Ge5Si (Pbam), carriers: electrons, per-atom: 0.1; DFT-r2SCAN; r2SCAN superconducting T_c for n-type doping of 0.1 electrons/atom: 3.6 K; superconducting critical temperature T_c at an electron doping of 0.1 per atom (anisotropic theory, r2SCAN): 3.6 K; r2SCAN electron-phonon coupling constant λ at a doping of 0.1 electrons per atom: 0.69; ω_log (r2SCAN, electron doping of 0.1 e/atom): 10.4 meV